Calculations on tetragonal PdPt4Ni3 in I4/mmm with DFT-r2SCAN yield a volume of 13.7 Å³/atom.
With DFT-HSE06, we obtain for tetragonal HfSiC2 in P-4m2 a calculated widest gap near the Fermi level of 0.486 eV and a calculated gap between filled and empty levels of 0.486 eV.